formula & space group & case & functional & isomeric shift of Eu referred to EuF$_3$ [mm/s] & Eu quadrupole interaction eQV_zz [mm/s] & zz component of the Eu electric-field-gradient tensor in its principal axis system [×10²¹ V/m²] & EFG asymmetry parameter η at the Eu site \\
\hline
EuKTe$_3$Zn & No. 63 & 151Eu Mössbauer spectrum & r2SCAN+rVV10 & -5.8 & -1.26 & -1.00 & 0.46 \\